Calculated properties

crystal	symmetry	theory	remark	result
YIn	P4/mmm	DFT (r2SCAN)	-	magnetic moment per formula unit 0.00 μB
TlPd2TiO5	P-3m1	DFT (r2SCAN)	-	total spin moment per formula unit 0.00 μB
Ni21B6Sb2	Fm-3m	DFT (PBE)	-	magnetic moment per formula unit 0.00 μB
orthorhombic KBF4	-	r²SCAN+rVV10	-	net moment 0.00 μB/formula unit
Cd2Ni3F12	R-3	r²SCAN+U	the magnetic order is undecided	total spin moment per formula unit 4.00 μB
La6UO12	R-3	DFT (r2SCAN)	-	total spin moment 0.00 μB/formula unit
Pb7Bi	Fm-3m	r²SCAN+rVV10	-	magnetic moment 0.00 μB/formula unit
Co3Pt5	P4/mmm	SCAN+rVV10	-	magnetic moment 7.77 μB per formula unit
Y8CuP5S3	P63/mmc	DFT (r2SCAN)	-	magnetic moment 0.00 μB/formula unit
CaLaY	P4/nmm	DFT (r2SCAN)	-	net moment per formula unit 0.00 μB
Ca4ZrN4	P-1	hybrid DFT (HSE06)	-	net magnetic moment 0.00 μB/formula unit
ScWCl6	Fm-3m	r²SCAN+rVV10	-	total spin moment 0.00 μB per formula unit
K3USn2Te6	C2/m	r²SCAN+rVV10	-	net moment 0.00 μB/formula unit
phenacite-type Li2MoO4	-	DFT (r2SCAN)	-	net magnetic moment 0.00 μB per formula unit
NiAlS2	I212121	DFT (r2SCAN)	-	magnetic moment per formula unit 1.0 μB
HgMnBr6	C2/m	B3PW91	another spin order may be lower	magnetic moment 3.00 μB/formula unit
Th7Rh3	P63mc	DFT (PBE)	-	magnetic moment 0.00 μB per formula unit
Ag2NiPdO4	P2/m	r²SCAN+U	-	total magnetic moment 0.00 μB/formula unit
HfV2O6	Pbcn	hybrid DFT (HSE06)	the magnetic order is undecided	net moment per formula unit 2.00 μB
Rb2Ce2TiS6	C2/m	r²SCAN+rVV10	-	total magnetic moment 2.00 μB per formula unit
Ce3Ni2O6	I4/mmm	PBEsol+SOC	another spin order may be lower	net magnetic moment 1.45 μB/formula unit
V2C	Pnma	DFT (r2SCAN)	-	net magnetic moment 0.00 μB per formula unit
Heusler Co2MnGe	-	DFT (r2SCAN)	-	magnetic moment 5.02 μB per formula unit
Hf2AuC	Cmcm	DFT (r2SCAN)	-	net magnetic moment 0.00 μB per formula unit